| Crystal | Symmetry | Method | Remark | Energy of mixing from SnO2 and SiO2 in the P42/mnm structure [meV/atom] |
|---|---|---|---|---|
| SnSiO4 | I41md | LDA | doubtful: the cell and its end members may not have kept one structure | 132.5 |